Compound; Symmetry; Method; Remark; Calculated electron–hole binding energy counted in the optical gap E_opt [eV]
GaLaN2; P2_1/c, no. 14; the Wannier-Mott model (on r²SCAN's masses and permittivity); by the Wannier-Mott model; 0.15